When a lanthanum substitutional on yttrium in Y3Sc2Sb3 (yttrium scandium antimonide) (P6_3/mcm) (16.7% La substitution) is calculated with DFT-LDA, the electronic density of states near the Fermi level (within about 0.4 eV) is 0.895 states/eV per atom.